First-principles data

self-consistent phonons (a learned potential corrected by PBEsol, on DFT's structure as the potential relaxed it when warm) predicts that KCdI3 [Cmcm] (temperature: 300) has a lattice vibrational contribution to the entropy at room temperature within SCPH on a PBEsol-corrected potential of 266.5 J/(mol K) and a temperature above which SCPH gives no imaginary phonon modes (PBEsol-corrected potential) of 0.0 K.
self-consistent phonons (a learned potential corrected by PBEsol, on DFT's structure as the potential relaxed it when warm) gives CuScTeSe [P21/m] (temperature: 300) a lattice vibrational contribution to the entropy at room temperature within SCPH on a PBEsol-corrected potential of 148.4 J/(mol K), a temperature above which SCPH gives no imaginary phonon modes (PBEsol-corrected potential) of 0.0 K and a degree of anharmonicity at room temperature neglecting zero-point vibrations, from SCPH with a PBEsol-corrected machine-learning potential of 0.28.
self-consistent phonons (a learned potential corrected by PBEsol, on DFT's structure as the potential relaxed it when warm) gives Ba2NF [P-3m1] (temperature: 300) a lattice vibrational contribution to the entropy at room temperature within SCPH on a PBEsol-corrected potential of 146.4 J/(mol K) and a temperature above which SCPH gives no imaginary phonon modes (PBEsol-corrected potential) of 0.0 K.
self-consistent phonons (a learned potential corrected by PBEsol, on DFT's structure as the potential relaxed it when warm) predicts that Ba3TaCuAs4 [P212121] (temperature: 300) has a lattice vibrational contribution to the entropy at room temperature within SCPH on a PBEsol-corrected potential of 380.7 J/(mol K), a temperature above which SCPH gives no imaginary phonon modes (PBEsol-corrected potential) of 0.0 K and a degree of anharmonicity at room temperature neglecting zero-point vibrations, from SCPH with a PBEsol-corrected machine-learning potential of 0.26.
self-consistent phonons (a learned potential corrected by PBEsol, on DFT's structure as the potential relaxed it when warm) gives SrCaAg2I6 [R-3] (temperature: 300) a lattice vibrational contribution to the entropy at room temperature within SCPH on a PBEsol-corrected potential of 561 J/(mol K).
self-consistent phonons (a learned potential corrected by PBEsol, on DFT's structure as the potential relaxed it when warm) gives LiBaI3 [Cmcm] (temperature: 300) a lattice vibrational contribution to the entropy at room temperature within SCPH on a PBEsol-corrected potential of 246.5 J/(mol K) and a temperature above which SCPH gives no imaginary phonon modes (PBEsol-corrected potential) of 0.0 K.
self-consistent phonons (a learned potential corrected by PBEsol, on DFT's structure as the potential relaxed it when warm) gives ZrRu3C [Pm-3m] (temperature: 300) a lattice vibrational contribution to the entropy at room temperature within SCPH on a PBEsol-corrected potential of 127.0 J/(mol K) and a temperature above which SCPH gives no imaginary phonon modes (PBEsol-corrected potential) of 0.0 K.
self-consistent phonons (a learned potential corrected by PBEsol, on DFT's structure as the potential relaxed it when warm) gives CaLu2O4 [Fd-3m] (temperature: 300) a lattice vibrational contribution to the entropy at room temperature within SCPH on a PBEsol-corrected potential of 154.0 J/(mol K) and a temperature above which SCPH gives no imaginary phonon modes (PBEsol-corrected potential) of 0.0 K.
self-consistent phonons (a learned potential corrected by PBEsol, on DFT's structure as the potential relaxed it when warm) gives RbCaI3 [R-3c] (temperature: 300) a lattice vibrational contribution to the entropy at room temperature within SCPH on a PBEsol-corrected potential of 284.0 J/(mol K).